Computed values

| Crystal | Symmetry | Theory | Result |
|---|---|---|---|
| cubic TaZn₃ | No. 221 | MACE-MPA-0 (machine-learned potential) | unit cell volume (Z = 1) 60.88 Å³; volume per atom 15.22 Å³ |
| monoclinic Ag₂AuBi₆Pd | No. 3 | MACE-MPA-0 (machine-learned potential) | cell volume V 271.2 Å³; number of atoms in the cell 10 |